Simulation summary

Within DFT (PBEsol), InFeO3 [P6_3/mmc, No. 194] is found to have a conventional cell volume (Z = 2) of 111.8 Å³ and a volume per atom of 11.18 Å³.
Within DFT (r2SCAN), LaSc3O6 [Ia-3, No. 206] is found to have a volume of the unit cell (Z = 8) of 1074 Å³.